## CsGaH2 (space group Cmcm)
TM results
calculated bandgap: 0.94 eV

## Hf3TiCN3 (space group I4mm)
PBEsol+DMFT results
calculated bandgap: 0.00 eV

## Co3(P2O7)2 (space group P-1)
HSE06 results
calculated bandgap: 1.85 eV

## Sn3Si3C8 (space group R3m), at 6 GPa
r²SCAN results
calculated bandgap: 0.00 eV